| compound | symmetry | theory | distance to the next valence band [eV] |
|---|---|---|---|
| AgI-IV | - | r2SCAN+rVV10 | 0.00 |
| monoclinic C8H12Br2O4 | P2_1/c, monoclinic | r2SCAN+rVV10 | 0.00 |
| monoclinic Na2Al2Se3 | C2/m, monoclinic | r2SCAN | 0.84 |
| orthorhombic K2LiPS4 | Fddd, orthorhombic | r2SCAN+rVV10 | 0.00 |
| Ta2O5 | Pmmn | r2SCAN | 0.00 |
| C24H40N2O4 | P-1 | r2SCAN+rVV10 | 0.01 |
| La2O2(CN2) | P63/mmc | r2SCAN | 0.00 |
| tetragonal ordered CuIn0.5Ga0.5Se2 | I-4, tetragonal | r2SCAN | 0.00 |
| rhombohedral TlAg2InBr6 | R3, rhombohedral | r2SCAN+rVV10 | 0.00 |
| monoclinic Tm2Te4O11 | C2/c, monoclinic | r2SCAN | 0.11 |
| BaZn2(SeO3)2Cl2 | R-3m | r2SCAN | 0.37 |
| monoclinic ordered LiAlSe0.5S1.5 | C2, monoclinic | r2SCAN | 0.11 |
| orthorhombic Sr2YGaTe5 | Cmc2_1, orthorhombic | r2SCAN+rVV10 | 0.00 |
| C14H11ClN2O | P-1 | r2SCAN+rVV10 | 0.02 |
| Na2TlAg3Cl6 | C2/m | r2SCAN+rVV10 | 0.69 |
| orthorhombic Ba4B11O20F | Cmc2_1, orthorhombic | r2SCAN | 0.00 |
| SrCaTi2Ge2O10 | P21 | r2SCAN | 0.00 |
| triclinic C10H10F3NO7 | P-1, triclinic | r2SCAN+rVV10 | 0.00 |
| tetragonal Ag3VO4 | I-42m, tetragonal | r2SCAN | 0.44 |
| rhombohedral Rb5CuP2 | R-3m, rhombohedral | r2SCAN+rVV10 | 0.22 |
| monoclinic C20H14OS | P2_1/m, monoclinic | r2SCAN+rVV10 | 0.32 |
| rhombohedral ordered Cs0.5Na0.5AlCl4 | R-3, rhombohedral | r2SCAN+rVV10 | 0.00 |
| monoclinic SrInNbO5 | C2/c, monoclinic | r2SCAN | 0.17 |
| tetragonal LiAg2PS4 | I-42m, tetragonal | r2SCAN | 0.26 |